{"formula": "TaAs₂", "sg": "C2/m, monoclinic", "xc": "DFT (r2SCAN)", "rms displacement of Ta along the a axis at 298 K [Å]": 0.052, "RMS atomic displacement (Ta, b axis, 298 K) [Å]": 0.053, "rms thermal displacement of Ta atoms parallel to c at 298 K [Å]": 0.052, "rms displacement of As along the a axis at 298 K [Å]": 0.060, "RMS atomic displacement (As, b axis, 298 K) [Å]": 0.066, "rms thermal displacement of As atoms parallel to c at 298 K [Å]": 0.061}
{"formula": "K3BAs2", "sg": "C2/c", "xc": "r²SCAN+rVV10", "rms displacement of K along the a axis at 298 K [Å]": 0.192, "RMS atomic displacement (K, b axis, 298 K) [Å]": 0.167, "rms thermal displacement of K atoms parallel to c at 298 K [Å]": 0.174, "rms displacement of B along the a axis at 298 K [Å]": 0.137, "RMS atomic displacement (B, b axis, 298 K) [Å]": 0.137, "rms thermal displacement of B atoms parallel to c at 298 K [Å]": 0.134}
{"formula": "AgNiGaF₆", "sg": "P-31c, trigonal", "xc": "r²SCAN+U", "rms thermal displacement of F atoms parallel to c at 298 K [Å]": 0.144, "u_rms of F perpendicular to c at 298 K [Å]": 0.123}
{"formula": "Ni₂Te₃O₈", "sg": "C2/c, monoclinic", "xc": "r²SCAN+U", "rms displacement of Ni along the a axis at 298 K [Å]": 0.082, "RMS atomic displacement (Ni, b axis, 298 K) [Å]": 0.079, "rms thermal displacement of Ni atoms parallel to c at 298 K [Å]": 0.077, "rms displacement of Te along the a axis at 298 K [Å]": 0.080, "RMS atomic displacement (Te, b axis, 298 K) [Å]": 0.082, "rms thermal displacement of Te atoms parallel to c at 298 K [Å]": 0.077}
{"formula": "Ca₆Co(CN₂)₂N₃", "sg": "P2₁2₁2, orthorhombic", "xc": "DFT (r2SCAN)", "rms displacement of C along the a axis at 298 K [Å]": 0.087, "RMS atomic displacement (C, b axis, 298 K) [Å]": 0.087, "rms thermal displacement of C atoms parallel to c at 298 K [Å]": 0.103, "rms displacement of N along the a axis at 298 K [Å]": 0.092, "RMS atomic displacement (N, b axis, 298 K) [Å]": 0.105, "rms thermal displacement of N atoms parallel to c at 298 K [Å]": 0.107}
{"formula": "CsIn₃", "sg": "I-4m2, tetragonal", "xc": "DFT (r2SCAN)", "rms thermal displacement of Cs atoms parallel to c at 298 K [Å]": 0.172, "u_rms of Cs perpendicular to c at 298 K [Å]": 0.185, "rms thermal displacement of In atoms parallel to c at 298 K [Å]": 0.133, "u_rms of In perpendicular to c at 298 K [Å]": 0.143}
{"formula": "Sr4GeN4", "sg": "C2/c", "xc": "DFT (r2SCAN)", "rms displacement of Sr along the a axis at 298 K [Å]": 0.096, "RMS atomic displacement (Sr, b axis, 298 K) [Å]": 0.090, "rms thermal displacement of Sr atoms parallel to c at 298 K [Å]": 0.090, "rms displacement of Ge along the a axis at 298 K [Å]": 0.078, "RMS atomic displacement (Ge, b axis, 298 K) [Å]": 0.070, "rms thermal displacement of Ge atoms parallel to c at 298 K [Å]": 0.070}
{"formula": "MgGeP₂", "sg": "I-42d, tetragonal", "xc": "DFT (r2SCAN)", "rms thermal displacement of Mg atoms parallel to c at 298 K [Å]": 0.116, "u_rms of Mg perpendicular to c at 298 K [Å]": 0.103, "rms thermal displacement of Ge atoms parallel to c at 298 K [Å]": 0.085, "u_rms of Ge perpendicular to c at 298 K [Å]": 0.087, "rms thermal displacement of P atoms parallel to c at 298 K [Å]": 0.096, "u_rms of P perpendicular to c at 298 K [Å]": 0.089}
{"formula": "ordered ZrSe₁.₅S₀.₅", "sg": "Pmn2₁, orthorhombic", "xc": "r²SCAN+rVV10", "rms displacement of Zr along the a axis at 298 K [Å]": 0.083, "RMS atomic displacement (Zr, b axis, 298 K) [Å]": 0.087, "rms thermal displacement of Zr atoms parallel to c at 298 K [Å]": 0.126, "rms displacement of Se along the a axis at 298 K [Å]": 0.088, "RMS atomic displacement (Se, b axis, 298 K) [Å]": 0.095, "rms thermal displacement of Se atoms parallel to c at 298 K [Å]": 0.095}
{"formula": "CaLaGaO₄", "sg": "Pnma, orthorhombic", "xc": "DFT (r2SCAN)", "rms displacement of Ca along the a axis at 298 K [Å]": 0.086, "RMS atomic displacement (Ca, b axis, 298 K) [Å]": 0.076, "rms thermal displacement of Ca atoms parallel to c at 298 K [Å]": 0.079, "rms displacement of La along the a axis at 298 K [Å]": 0.070, "RMS atomic displacement (La, b axis, 298 K) [Å]": 0.073, "rms thermal displacement of La atoms parallel to c at 298 K [Å]": 0.078}
{"formula": "BaSr₂CoO₅", "sg": "I4/mcm, tetragonal", "xc": "r²SCAN+U", "rms thermal displacement of Ba atoms parallel to c at 298 K [Å]": 0.094, "u_rms of Ba perpendicular to c at 298 K [Å]": 0.085, "rms thermal displacement of Sr atoms parallel to c at 298 K [Å]": 0.081, "u_rms of Sr perpendicular to c at 298 K [Å]": 0.081, "rms thermal displacement of Co atoms parallel to c at 298 K [Å]": 0.063, "u_rms of Co perpendicular to c at 298 K [Å]": 0.073}
{"formula": "Lu₂WO₆", "sg": "P2/c, monoclinic", "xc": "DFT (r2SCAN)", "rms displacement of Lu along the a axis at 298 K [Å]": 0.065, "RMS atomic displacement (Lu, b axis, 298 K) [Å]": 0.062, "rms thermal displacement of Lu atoms parallel to c at 298 K [Å]": 0.062, "rms displacement of W along the a axis at 298 K [Å]": 0.055, "RMS atomic displacement (W, b axis, 298 K) [Å]": 0.050, "rms thermal displacement of W atoms parallel to c at 298 K [Å]": 0.052}
{"formula": "Ti₂InN", "sg": "P6₃/mmc, hexagonal", "xc": "DFT (r2SCAN)", "rms thermal displacement of Ti atoms parallel to c at 298 K [Å]": 0.059, "u_rms of Ti perpendicular to c at 298 K [Å]": 0.061, "rms thermal displacement of In atoms parallel to c at 298 K [Å]": 0.067, "u_rms of In perpendicular to c at 298 K [Å]": 0.077, "rms thermal displacement of N atoms parallel to c at 298 K [Å]": 0.069, "u_rms of N perpendicular to c at 298 K [Å]": 0.062}
{"formula": "Na₂Pr₄O₂Cl₉", "sg": "P2₁/m, monoclinic", "xc": "DFT (r2SCAN)", "rms displacement of Na along the a axis at 298 K [Å]": 0.165, "RMS atomic displacement (Na, b axis, 298 K) [Å]": 0.185, "rms thermal displacement of Na atoms parallel to c at 298 K [Å]": 0.156, "rms displacement of Pr along the a axis at 298 K [Å]": 0.098, "RMS atomic displacement (Pr, b axis, 298 K) [Å]": 0.093, "rms thermal displacement of Pr atoms parallel to c at 298 K [Å]": 0.118}
{"formula": "K₂Li₁₄Zr₃O₁₄", "sg": "Immm, orthorhombic", "xc": "DFT (r2SCAN)", "rms displacement of Zr along the a axis at 298 K [Å]": 0.061, "RMS atomic displacement (Zr, b axis, 298 K) [Å]": 0.067, "rms thermal displacement of Zr atoms parallel to c at 298 K [Å]": 0.061, "rms displacement of O along the a axis at 298 K [Å]": 0.077, "RMS atomic displacement (O, b axis, 298 K) [Å]": 0.087, "rms thermal displacement of O atoms parallel to c at 298 K [Å]": 0.084}
{"formula": "CuTi₂O₅", "sg": "C2/c, monoclinic", "xc": "DFT (r2SCAN)", "rms displacement of O along the a axis at 298 K [Å]": 0.085, "RMS atomic displacement (O, b axis, 298 K) [Å]": 0.076, "rms thermal displacement of O atoms parallel to c at 298 K [Å]": 0.078}